Calculated properties

Formula & Space group & Case & Method & Result \\
\hline
NpBe$_{13}$ (100) surface & Fm-3c, #226 & terminated by half a plane of Np over 2 Be & DFT-r2SCAN & on-site magnetic moment μ of the outermost Np atoms 3.85 μB \\
AgAlSiSe4 & I-4 & - & DFT-r2SCAN & ΔH$_{f}$ -0.6 eV per atom \\
C12H16K2N12O16Zn & C2/m & - & r2SCAN+rVV10 & energy above the hull (EAH) 0.0 meV/atom; atomisation energy per atom 4.90 eV per atom; mass density 2.17 g/cm3 \\
ScZr$_{2}$Se & Cmcm, #63 & - & DFT-r2SCAN & magnitude of e²qQ/h at the Zr site 11.7 MHz; highest NQR transition frequency for Zr 3.31 MHz; main component V$_{zz}$ of the EFG tensor at Se -8.27 ×10²¹ V/m²; η$_{Q}$(Se) 0.16 \\
Mo2InGaO8 & Imm2 & - & LAK & density of states within about 0.4 eV of the Fermi energy 0.204 states/eV per atom; spin polarization near the Fermi level 92.54 %; largest local spin magnetic moment μ$_{spin}$ 1.283 μB \\
ScVO$_{2}$Br$_{2}$ & Pmm2, #25 & - & r2SCAN+U+rVV10 & energy above the hull (EAH) 16 meV/atom; mass density 4.17 g/cm3 \\
LaCuTe$_{2}$ & P2$_{1}$/c, #14 & - & DFT-HSE06 & calculated band gap E$_{g}$ 1.2 eV \\
Ca2Pb4Se3S3 & P2/m & - & DFT-HSE06 & calculated minimum direct band gap 1.532 eV; orientationally averaged effective hole mass (harmonic average) 0.243 m_0 \\
ordered Ga$_{0.75}$Al$_{0.25}$N & Pm, #6 & N interstitial (N$_\text{i}$) & DFT-HSE06 & (+2/+1) level relative to the valence band maximum 0.13 eV; (+2/+1) level's depth below the conduction band minimum 3.59 eV; (+1/0) level relative to the valence band maximum 2.03 eV; (+1/0) level's depth below the conduction band minimum 1.68 eV; (0/−1) level relative to the valence band maximum 2.41 eV; (0/−1) level's depth below the conduction band minimum 1.30 eV \\
Sr$_{2}$CdO$_{3}$ & P-3m1, #164 & - & DFT-HSE06 & calculated minimum direct band gap 3.805 eV \\
Cs6AuH3F2 & C2/m & - & r2SCAN+rVV10 & calculated E$_{g}$^dir 2.41 eV; bandgap calculated with spin–orbit coupling (SOC) 2.33 eV \\
Co$_{2}$Rh$_{5}$Ir$_{2}$ & C2/m, #12 & - & DFT-r2SCAN & main component V$_{zz}$ of the EFG tensor at Co 3.24 ×10²¹ V/m²; magnitude of e²qQ/h at the Co site 32.9 MHz; highest NQR transition frequency for Co 7.02 MHz \\